First-principles data

potassium silver tin sulfide KAgSnS₃ (Pc)
functional: r²SCAN
cell volume (Z = 4): 663.4 Å³
volume per atom: 27.64 Å³